Calculated properties

crystal & space group & functional & result \\
\hline
triclinic Y$_4$Th$_3$O$_{12}$ (yttrium thorium oxide) & P1 & DFT-r2SCAN & unit cell volume 288.2 Å³; number of formula units Z 1 \\
triclinic BaY$_2$WTe$_6$ (barium yttrium tungsten telluride) & P$\bar{1}$ & DFT-r2SCAN & cell volume V (Z = 8) 2946 Å³ \\